compound	space group	method	result
Rh2NbIn	#139	r²SCAN	shear modulus μ 72.6 GPa; elastic modulus (E) 195 GPa; Poisson coefficient 0.35; volumetric mass density 10.7 g cm⁻³; B 210 GPa; universal anisotropic index 1.2
Ba2NiPt	R3m	r2SCAN+rVV10	shear modulus μ 6.9 GPa; elastic modulus (E) 19.0 GPa; Poisson coefficient 0.37; volumetric mass density 6.39 g cm⁻³; B 21.2 GPa; universal anisotropic index 28
Ta4Nb2Mn7	#166	r²SCAN	shear modulus μ 98 GPa; elastic modulus (E) 236 GPa
YGeSi	#63	r²SCAN	shear modulus μ 53.6 GPa; elastic modulus (E) 132 GPa; Poisson coefficient 0.23; volumetric mass density 5.02 g cm⁻³; B 81.0 GPa; universal anisotropic index 0.68
Sc4TiCu5	#123	r²SCAN	shear modulus μ 43.1 GPa; elastic modulus (E) 113 GPa; Poisson coefficient 0.32; volumetric mass density 5.52 g cm⁻³; B 102 GPa; universal anisotropic index 0.27
Zr5AuIn4	#123	r²SCAN	shear modulus μ 53.7 GPa; elastic modulus (E) 138 GPa; Poisson coefficient 0.28; volumetric mass density 8.62 g cm⁻³; B 106 GPa; universal anisotropic index 0.71
NiGe2	#64	r²SCAN	shear modulus μ 52 GPa; elastic modulus (E) 136 GPa
SrSnS2	#123	r2SCAN+rVV10	shear modulus μ 30.8 GPa; elastic modulus (E) 78.6 GPa; Poisson coefficient 0.27; volumetric mass density 4.36 g cm⁻³; B 57.8 GPa; universal anisotropic index 1.9
Ba5AgZn4	P4/mmm	r²SCAN	shear modulus μ 14.8 GPa; elastic modulus (E) 36.5 GPa; Poisson coefficient 0.24; volumetric mass density 5.15 g cm⁻³; B 23.0 GPa; universal anisotropic index 0.05
YCoSn2	#63	r²SCAN	shear modulus μ 43.6 GPa; elastic modulus (E) 112 GPa; Poisson coefficient 0.28; volumetric mass density 7.72 g cm⁻³; B 85.2 GPa; universal anisotropic index 0.84
Mg14ZrZn	#187	r²SCAN	shear modulus μ 22.7 GPa; elastic modulus (E) 58.3 GPa; Poisson coefficient 0.28; volumetric mass density 2.36 g cm⁻³; B 44.6 GPa; universal anisotropic index 0.46
FeNi3Ge4	#6	GGA-PBEsol	shear modulus μ 70 GPa; elastic modulus (E) 183 GPa